Simulation summary

crystal, symmetry, functional, result
Re2Cs3NCl10, No. 139, r2SCAN+rVV10, size of the spin moment per rhenium atom with spin-orbit interaction included 0.76 μB; size of the spin moment per nitrogen atom with spin-orbit interaction included 0.27 μB
RuHgF5, No. 15, r2SCAN+rVV10, size of the spin moment per ruthenium atom with spin-orbit interaction included 0.64 μB
WFr2I6, No. 225, r2SCAN+U+rVV10, size of the spin moment per tungsten atom with spin-orbit interaction included 1.58 μB
AmFeO3, No. 62, r2SCAN+U, size of the spin moment per iron atom with spin-orbit interaction included 3.91 μB; size of the spin moment per americium atom with spin-orbit interaction included 5.24 μB; net spin magnetisation including spin-orbit coupling 5.83 μB per formula unit
K2HgNpCl6, R3, r2SCAN+rVV10, size of the spin moment per neptunium atom with spin-orbit interaction included 2.72 μB; net spin magnetisation including spin-orbit coupling 2.87 μB per formula unit
PtCoSr2O6, No. 14, r2SCAN+U, size of the spin moment per cobalt atom with spin-orbit interaction included 2.92 μB; size of the spin moment per platinum atom with spin-orbit interaction included 0.33 μB; size of the spin moment per oxygen atom with spin-orbit interaction included 0.18 μB; net spin magnetisation including spin-orbit coupling 4.70 μB per formula unit
MnNiIr2, I4/mmm, r²SCAN, size of the spin moment per manganese atom with spin-orbit interaction included 3.34 μB; size of the spin moment per nickel atom with spin-orbit interaction included 0.61 μB
TlIrIO6, P312, r²SCAN, size of the spin moment per iridium atom with spin-orbit interaction included 0.40 μB
PuAgO3, No. 62, r²SCAN, size of the spin moment per plutonium atom with spin-orbit interaction included 2.58 μB; net spin magnetisation including spin-orbit coupling 2.84 μB per formula unit
Pt2Rh3Fe4, No. 12, r²SCAN, size of the spin moment per iron atom with spin-orbit interaction included 3.34 μB; size of the spin moment per rhodium atom with spin-orbit interaction included 0.85 μB; size of the spin moment per platinum atom with spin-orbit interaction included 0.47 μB; net spin magnetisation including spin-orbit coupling 16.38 μB per formula unit
AuNi, No. 129, r²SCAN, size of the spin moment per nickel atom with spin-orbit interaction included 0.77 μB
CrSbO4, No. 65, r2SCAN+U, size of the spin moment per chromium atom with spin-orbit interaction included 2.44 μB
Ir3Rh12Ni, No. 123, r²SCAN, size of the spin moment per nickel atom with spin-orbit interaction included 0.91 μB; net spin magnetisation including spin-orbit coupling 2.19 μB per formula unit
NiCoTiHf, No. 216, r²SCAN, size of the spin moment per hafnium atom with spin-orbit interaction included 0.15 μB; size of the spin moment per titanium atom with spin-orbit interaction included 0.48 μB; size of the spin moment per cobalt atom with spin-orbit interaction included 1.42 μB; size of the spin moment per nickel atom with spin-orbit interaction included 0.41 μB
Mn5Mg4Te3O18, No. 15, r2SCAN+U, size of the spin moment per manganese atom with spin-orbit interaction included 4.09 μB
Na2MnU2(C2O4)6·4H2O, No. 2, r2SCAN+U, size of the spin moment per manganese atom with spin-orbit interaction included 4.29 μB; size of the spin moment per uranium atom with spin-orbit interaction included 1.65 μB; net spin magnetisation including spin-orbit coupling 8.81 μB per formula unit